Simulation summary

- HfNi2P2 (P-3m1): r²SCAN reflectivity (450 nm) 40 %, reflectivity (550 nm) 43 %, reflectivity (633 nm) 43 %, reflectivity (650 nm) 43 %
- BaSrSeSO8 (P3m1), -1% biaxial strain in the (10-10) plane: GGA-PBEsol cell volume per atom 17.5 Å³/atom
- Ba3NbP3O (Pnma), at 600 K: r2SCAN+rVV10 frequency at 50% cumulative lattice thermal conductivity for 100 nm grains 37 cm⁻¹, frequency at 90% cumulative lattice thermal conductivity for 100 nm grains 91 cm⁻¹
- monoclinic Li$_{3}$Ba$_{2}$NbN$_{4}$ (C2/c, monoclinic), (100) face, Li-terminated, with Ba beneath, from the bulk band edges: r²SCAN CBM depth below vacuum -0.14 eV
- C17H22B10 (P-1), at 0.5 GPa: LDA (remark: doubtful) m$_{h}$* (harmonic average over directions) 3.800 m_e
- tetragonal CmPo$_{2}$O$_{5}$Br (I4/mmm, tetragonal): r²SCAN Cm spin moment magnitude (with SOC) 6.48 Bohr magnetons
- amorphous La49Ti23Zr16Hf12 oxide: r2SCAN+rVV10 (remark: a learned potential made the glass; this method failed its lab check; its conductivities tend to be low) harmonic Allen-Feldman heat conductivity at 300 K 0.800 W/mK, thermal diffusivity at 300 K 0.347 mm²/s
- NbTaCoO₆ (P4₂nm, No. 102): r2SCAN+U O 2p PDOS per atom integrated over occupied states 4.9, mean energy of the filled oxygen 2p states measured from the valence band edge -3.00 eV